DFT results

| Formula | Space group | Functional | Conventional cell volume (8 atoms) [Å³] | Volume per atom [Å³] |
|---|---|---|---|---|
| La4Rh3Au | Pmm2 | r2SCAN | 196.6 | 24.57 |